Simulation summary

Zr2TlC MAX phase | r2SCAN | volume-normalised absorption cross-section of a small spherical particle in water over 400–700 nm: 16 μm²/μm³ | volume-normalised absorption cross-section of a small spherical particle in water over 700–1350 nm: 5.0 μm²/μm³
CaHgO2 (R-3m, No. 166) | r2SCAN | minimum Hg–O interatomic distance: 1.97 Å | minimum Ca–O interatomic distance: 2.36 Å